First-principles data

monoclinic Y₆PdAs₂Se₃ (C2/m, No. 12) was studied in DFT-r2SCAN, where its arsenic electric field gradient (Vzz) equals 1.03 ×10²¹ V/m², its EFG asymmetry parameter η at the As site equals 0.99, its magnitude of CQ(As) equals 7.72 MHz and its highest ν_NQR(As) equals 4.45 MHz.

Within DFT-r2SCAN, hexagonal Ca₃CuAl₃Sn₂ (P-62m, No. 189) is found to have a tin electric field gradient (Vzz) of -23.1 ×10²¹ V/m² and an EFG asymmetry parameter η at the Sn site of 0.00.

Within r2SCAN+U, YFe2O4 (C2/m) is found to have an yttrium electric field gradient (Vzz) of 11.9 ×10²¹ V/m², an EFG asymmetry parameter η at the Y site of 0.00, an iron electric field gradient (Vzz) of 4.92 ×10²¹ V/m² and an EFG asymmetry parameter η at the Fe site of 0.28.

RbCd(SCN)3 (P21/c) was studied in DFT-r2SCAN, where its rubidium electric field gradient (Vzz) equals -2.00 ×10²¹ V/m², its EFG asymmetry parameter η at the Rb site equals 0.72, its magnitude of CQ(Rb) equals 6.44 MHz and its highest ν_NQR(Rb) equals 3.49 MHz.

triclinic C₁₂H₁₂Cl₄N₂O₂Pu (P-1, No. 2) was studied in r2SCAN+rVV10, where its nitrogen electric field gradient (Vzz) equals 1.74 ×10²¹ V/m², its EFG asymmetry parameter η at the N site equals 0.78, its magnitude of CQ(N) equals 0.861 MHz, its highest ν_NQR(N) equals 0.814 MHz, its oxygen electric field gradient (Vzz) equals 2.31 ×10²¹ V/m² and its EFG asymmetry parameter η at the O site equals 0.02.

orthorhombic Fe₂Pd₃Cu₃ (Immm, No. 71) was studied in DFT-r2SCAN, where its iron electric field gradient (Vzz) equals 4.53 ×10²¹ V/m² and its EFG asymmetry parameter η at the Fe site equals 0.03.

Within DFT-r2SCAN, tetragonal TiTaCrRh (P4mm, No. 99) is found to have a rhodium electric field gradient (Vzz) of -6.40 ×10²¹ V/m² and an EFG asymmetry parameter η at the Rh site of 0.00.

Within DFT-r2SCAN, Cs2PdC2 (P-3m1) is found to have a cesium electric field gradient (Vzz) of 11.6 ×10²¹ V/m², an EFG asymmetry parameter η at the Cs site of 0.00, a magnitude of CQ(Cs) of 0.965 MHz, a highest ν_NQR(Cs) of 0.207 MHz, a carbon electric field gradient (Vzz) of -5.02 ×10²¹ V/m² and an EFG asymmetry parameter η at the C site of 0.00.